Simulation summary

Calculations on the silver zinc chromium selenide AgZnCr4Se8 [F-43m] (at T = 600 K) with r²SCAN yield a median free path ℓ of the phonons that carry heat of 56 nm, a median heat-carrier speed of 2.0 km/s and a median phonon lifetime (heat-carrying modes) of 18 ps.
Calculations on InGeTe3 [P-31m] (at 600 K) with r²SCAN+rVV10 yield a median free path ℓ of the phonons that carry heat of 17 nm, a median heat-carrier speed of 1.8 km/s and a median phonon lifetime (heat-carrying modes) of 8.4 ps.
With r²SCAN+U, we obtain for the strontium manganese oxide Sr7Mn4O15 [P21/c] (at T = 300 K) a median free path ℓ of the phonons that carry heat of 17 nm, a median heat-carrier speed of 2.9 km/s and a median phonon lifetime (heat-carrying modes) of 5.5 ps.
With r²SCAN, we obtain for the potassium bismuth oxide KBiO2 [C2/c] (at T = 300 K) a median free path ℓ of the phonons that carry heat of 29 nm, a median heat-carrier speed of 1.7 km/s and a median phonon lifetime (heat-carrying modes) of 16 ps.
Calculations on SrSiF6 [R-3m] (at T = 300 K) with r²SCAN yield a median free path ℓ of the phonons that carry heat of 4.7 nm, a median heat-carrier speed of 2.5 km/s and a median phonon lifetime (heat-carrying modes) of 1.6 ps.
Calculations on the strontium tin sulfide Sr4SnS5 [I4] (at T = 300 K) with r²SCAN+rVV10 yield a median free path ℓ of the phonons that carry heat of 20 nm, a median heat-carrier speed of 2.2 km/s and a median phonon lifetime (heat-carrying modes) of 7.9 ps.
With r²SCAN+rVV10, we obtain for ordered BaTe0.25S0.75 [Cmmm] (at T = 300 K) a median free path ℓ of the phonons that carry heat of 55 nm, a median heat-carrier speed of 1.8 km/s and a median phonon lifetime (heat-carrying modes) of 25 ps.
With r²SCAN+U, we obtain for the manganese vanadium oxide Mn2VO5 [C2/c] (at T = 300 K) a median free path ℓ of the phonons that carry heat of 8.1 nm, a median heat-carrier speed of 3.0 km/s and a median phonon lifetime (heat-carrying modes) of 2.9 ps.
Calculations on YBi(PO4)2 [I-4m2] (at T = 600 K) with r²SCAN yield a median free path ℓ of the phonons that carry heat of 15 nm, a median heat-carrier speed of 3.0 km/s and a median phonon lifetime (heat-carrying modes) of 4.7 ps.
Calculations on OsSbTe [P21/c] (at T = 600 K) with r²SCAN yield a median free path ℓ of the phonons that carry heat of 40 nm, a median heat-carrier speed of 2.4 km/s and a median phonon lifetime (heat-carrying modes) of 17 ps.
Calculations on the barium lanthanum manganese selenide Ba2LaMnSe5 [Cmc21] (at T = 300 K) with r²SCAN+rVV10 yield a median free path ℓ of the phonons that carry heat of 15 nm, a median heat-carrier speed of 1.5 km/s and a median phonon lifetime (heat-carrying modes) of 8.4 ps.
With r²SCAN, we obtain for monoclinic AlNbO4 (at T = 300 K) a median free path ℓ of the phonons that carry heat of 57 nm, a median heat-carrier speed of 3.7 km/s and a median phonon lifetime (heat-carrying modes) of 13 ps.
Calculations on MnPS4 [C2/m] (at T = 600 K) with r²SCAN+rVV10 yield a median free path ℓ of the phonons that carry heat of 22 nm, a median heat-carrier speed of 3.9 km/s and a median phonon lifetime (heat-carrying modes) of 4.8 ps.
Calculations on BaCdSbF [P4/nmm] (at 300 K) with r²SCAN+rVV10 yield a median free path ℓ of the phonons that carry heat of 32 nm, a median heat-carrier speed of 1.8 km/s and a median phonon lifetime (heat-carrying modes) of 16 ps.
With r²SCAN, we obtain for half-Heusler TaRhSn (at T = 600 K) a median free path ℓ of the phonons that carry heat of 27 nm, a median heat-carrier speed of 2.5 km/s and a median phonon lifetime (heat-carrying modes) of 8.8 ps.
Calculations on the indium gallium fluoride InGa2F9 [P321] (at T = 300 K) with r²SCAN yield a median free path ℓ of the phonons that carry heat of 18 nm, a median heat-carrier speed of 2.8 km/s and a median phonon lifetime (heat-carrying modes) of 6.7 ps.
With r²SCAN+rVV10, we obtain for BaMgMnTe3 [Cmcm] (at 300 K) a median free path ℓ of the phonons that carry heat of 10 nm, a median heat-carrier speed of 1.5 km/s and a median phonon lifetime (heat-carrying modes) of 6.4 ps.
Calculations on CaTaWO6 [P42nm] (at 600 K) with r²SCAN+U yield a median free path ℓ of the phonons that carry heat of 15 nm, a median heat-carrier speed of 2.9 km/s and a median phonon lifetime (heat-carrying modes) of 4.1 ps.
Calculations on Al2TeS4 [I4/m] (at T = 600 K) with r²SCAN yield a median free path ℓ of the phonons that carry heat of 25 nm, a median heat-carrier speed of 2.5 km/s and a median phonon lifetime (heat-carrying modes) of 10 ps.
Calculations on catamarcaite (Cu6GeWS8) (at T = 600 K) with r²SCAN yield a median free path ℓ of the phonons that carry heat of 72 nm, a median heat-carrier speed of 2.2 km/s and a median phonon lifetime (heat-carrying modes) of 30 ps.
With r²SCAN, we obtain for the lanthanum aluminum oxide LaAlO3 [Imma] (at T = 600 K) a median free path ℓ of the phonons that carry heat of 1.8 nm, a median heat-carrier speed of 3.7 km/s and a median phonon lifetime (heat-carrying modes) of 0.46 ps.
Calculations on SrMn2S4 [Fdd2] (at 300 K) with r²SCAN yield a median free path ℓ of the phonons that carry heat of 35 nm, a median heat-carrier speed of 2.2 km/s and a median phonon lifetime (heat-carrying modes) of 14 ps.
Calculations on the yttrium gallium iridium oxide YGaIrO6 [P-31c] (at T = 600 K) with r²SCAN yield a median free path ℓ of the phonons that carry heat of 18 nm, a median heat-carrier speed of 2.8 km/s and a median phonon lifetime (heat-carrying modes) of 6.0 ps.
With r²SCAN, we obtain for the hafnium aluminum carbide HfAl4C4 [P-3m1] (at T = 300 K) a median free path ℓ of the phonons that carry heat of 30 nm, a median heat-carrier speed of 3.4 km/s and a median phonon lifetime (heat-carrying modes) of 11 ps.
With r²SCAN, we obtain for B2 PdCu [Pm-3m] (at 600 K) a median free path ℓ of the phonons that carry heat of 2.8 nm, a median heat-carrier speed of 2.8 km/s and a median phonon lifetime (heat-carrying modes) of 0.90 ps.
Calculations on SrCo2(PO4)2 [P-1] (at 300 K) with r²SCAN+U yield a median free path ℓ of the phonons that carry heat of 31 nm, a median heat-carrier speed of 2.6 km/s and a median phonon lifetime (heat-carrying modes) of 8.7 ps.
Calculations on CaY2Ge4O12 [Cmme] (at T = 600 K) with r²SCAN yield a median free path ℓ of the phonons that carry heat of 11 nm, a median heat-carrier speed of 3.0 km/s and a median phonon lifetime (heat-carrying modes) of 3.5 ps.
With r²SCAN, we obtain for Cu6SnWSe8 [F-43m] (at 300 K) a median free path ℓ of the phonons that carry heat of 210 nm, a median heat-carrier speed of 1.6 km/s and a median phonon lifetime (heat-carrying modes) of 110 ps.
With r²SCAN+rVV10, we obtain for the thallium dysprosium selenide TlDySe2 [R-3m] (at T = 600 K) a median free path ℓ of the phonons that carry heat of 4.0 nm, a median heat-carrier speed of 1.6 km/s and a median phonon lifetime (heat-carrying modes) of 2.8 ps.
With r²SCAN, we obtain for the yttrium molybdenum oxide Y6MoO12 [R-3] (at T = 600 K) a median free path ℓ of the phonons that carry heat of 14 nm, a median heat-carrier speed of 3.4 km/s and a median phonon lifetime (heat-carrying modes) of 3.2 ps.
Calculations on the silver scandium indium sulfide Ag2ScInS4 [I-4] (at T = 300 K) with r²SCAN yield a median free path ℓ of the phonons that carry heat of 17 nm, a median heat-carrier speed of 1.4 km/s and a median phonon lifetime (heat-carrying modes) of 11 ps.
Calculations on KAgCO3 [Ibca] (at T = 300 K) with r²SCAN yield a median free path ℓ of the phonons that carry heat of 11 nm and a median heat-carrier speed of 1.7 km/s.